Simulation summary

We ran hybrid DFT (HSE06) on MgV3O(PO4)3 (P2_1/m, No. 11) and found that its calculated energy band gap is 2.47 eV.
We ran DFT (r2SCAN) on FeTl3 (P4_2/mnm, No. 136) and found that its calculated energy band gap is 0.00 eV.
When ZnS (Pmmn) is calculated with MS-B86bl, the calculated energy band gap is 2.54 eV. In the lab, ZnS (phase not stated) shows a band gap of 3.8 eV (n-type).
We ran r²SCAN+rVV10 on BaAg2SiSe3S (Cm, No. 8) and found that its calculated energy band gap is 0.85 eV.
When Sc2GaSi2 (P4/mbm, No. 127) is calculated with DFT (r2SCAN), the calculated energy band gap is 0.00 eV.
When Sr2RuAlO6 (Fm-3m, No. 225) (biaxially strained by +2% in the (001) plane, cell otherwise fixed) is calculated with hybrid DFT (HSE06) (remark: not the ground state), the calculated energy band gap is 1.85 eV.
We ran hybrid DFT (HSE06) on zinc silicon phosphide (ZnSiP2) (P-4m2, No. 115) and found that its calculated energy band gap is 1.46 eV. Measurements on ZnSiP2 (chalcopyrite, I-42d) find a band gap of 2.07 eV.
When Cs2Ni3Te4 (Fmmm) is calculated with hybrid DFT (HSE06), the calculated energy band gap is 1.39 eV.
We ran hybrid DFT (HSE06) on barium orthosilicate (Ba2SiO4) (Pnma, No. 62) and found that its calculated energy band gap is 4.55 eV.
We ran r²SCAN+D3(BJ)-ATM on a (0 1 0)-oriented surface of NaLiZnSe2 (C2/m, No. 12) (8.1-Å-thick slab) and found that its calculated energy band gap is 2.33 eV.
We ran hybrid DFT (HSE06) on MnCrVS4 (Cm) and found that its calculated energy band gap is 0.33 eV.
We ran DFT-LDA on MoTeS4 (P2/m, No. 10) (biaxially strained by +3% in the (100) plane, cell otherwise fixed) and found that its calculated energy band gap is 0.00 eV.